Calculated properties

We ran DFT (r2SCAN) on Ir2Ga9 (P21/c) and found that its nearest neighbours (Ir–Ga) is 2.44 Å.
When Sc5SiSe5 (C2/m) is calculated with DFT (r2SCAN), the nearest neighbours (Sc–Se) is 2.66 Å and the nearest neighbours (Sc–Si) is 2.66 Å.